| compound | space group | method | volume [Å³ per atom] |
|---|---|---|---|
| Cd₂Be₂SeTe₃ | P3m1 | DFT (LDA) | 25.5 |
| Ca₂TaN₃ | C2/c | DFT-HSE06 | 15.3 |